First-principles data

Stillinger-Weber (force field) predicts that Cd$_{5}$HgS$_{5}$Se (space group Cm, #8) has a volume of the conventional unit cell (Z = 2) of 608.4 Å³.